Calculations on KCrF3 (potassium chromium trifluoride) in Pnma with HSE06 yield a net moment per formula unit of 0.00 μB.
Calculations on NaLiBa2F6 in Fm-3m with r2SCAN+rVV10 yield a net moment per formula unit of 0.00 μB.
With r²SCAN, we obtain for RbSrPd4 in F-43m a net moment per formula unit of 0.00 μB.
Calculations on YAs2O4I in Amm2 with r2SCAN+rVV10 yield a net moment per formula unit of 0.00 μB.
Calculations on FeBr2 (iron(II) bromide) in C2/m with r2SCAN+U yield a net moment per formula unit of 0.00 μB.
With r2SCAN+rVV10, we obtain for CaSnB2O6 in R-3 a net moment per formula unit of 0.00 μB.
Calculations on SrLa2Ga2O7 (strontium lanthanum gallium oxide) in I4/mmm with r²SCAN yield a net moment per formula unit of 0.00 μB.
With r2SCAN+rVV10, we obtain for As3TeSe6 in P21/m a net moment per formula unit of 0.00 μB.
With r2SCAN+U, we obtain for LiNiPO4 (lithium nickel phosphate) in Cmcm a net moment per formula unit of 0.00 μB.
Calculations on intermetallic FeGa in P4/mmm with r²SCAN yield a net moment per formula unit of 0.00 μB.
Calculations on TiMo3N4 (titanium molybdenum nitride) in P-6m2 with HSE06 yield a net moment per formula unit of 0.00 μB.
With r²SCAN, we obtain for 2H-silver aluminate a net moment per formula unit of 0.00 μB.
With vdW-DF-C09, we obtain for Pd7Ni in Fm-3m (remark: doubtful: the run may have ended in a false, metastable or unconverged electronic or spin state) a net moment per formula unit of 0.00 μB.
With r²SCAN, we obtain for ThGe (thorium germanide) in P63/mmc a net moment per formula unit of 0.00 μB.
Calculations on Hg4ZnSe5 in R3m with r2SCAN+rVV10 yield a net moment per formula unit of 0.00 μB.
With LAK, we obtain for TaFeSrBaO6 in F-43m (remark: not the ground state) a net moment per formula unit of 5.0 μB.
Calculations on EuGaGe (europium gallium germanide) in P63/mmc with r²SCAN yield a net moment per formula unit of 0.00 μB.
Calculations on Tl2Cd2Te3 (thallium cadmium telluride) in P63/mmc with r²SCAN yield a net moment per formula unit of 0.00 μB.
Calculations on Ti5Ta in Cm with r²SCAN yield a net moment per formula unit of 0.00 μB.
Calculations on intermetallic Re2FeAl in Pmmm with AM05 (remark: another spin order may be lower) yield a net moment per formula unit of 0.85 μB.
With optPBE-vdW, we obtain for CoMnO3 (cobalt manganese oxide) in R-3 a net moment per formula unit of 0.00 μB.
Calculations on intermetallic Th2Co2Tl in Cmmm with r²SCAN yield a net moment per formula unit of 0.00 μB.
Calculations on V2Mn2C (vanadium manganese carbide) in P4/nmm with r²SCAN yield a net moment per formula unit of 0.00 μB.
With rev-vdW-DF2, we obtain for Sc3CrO6 in R-3 a net moment per formula unit of 3.0 μB.
Calculations on Mg2TlSbO6 in R3 with r2SCAN+rVV10 yield a net moment per formula unit of 0.00 μB.
Calculations on In12ZnEuSe7S7 in P3 with r2SCAN+rVV10 (remark: the magnetic order is undecided) yield a net moment per formula unit of 7.0 μB.
Calculations on K3Bi2Br9 (potassium bismuth bromide) in P1 with r2SCAN+rVV10 yield a net moment per formula unit of 0.00 μB.
Calculations on Th2C (thorium carbide) in R-3m with r2SCAN+rVV10 yield a net moment per formula unit of 0.16 μB.
With rev-vdW-DF2, we obtain for ZrSBr in Pmmn a net moment per formula unit of 0.00 μB.
With GGA-PBEsol, we obtain for intermetallic LaCoPt4 in P6/mmm a net moment per formula unit of 0.00 μB.
With HSE06, we obtain for orthorhombic beryllium silicon nitride in Pna21 a net moment per formula unit of 0.00 μB.
With r2SCAN+rVV10, we obtain for Cs4P2Se9 in C2/c a net moment per formula unit of 0.00 μB.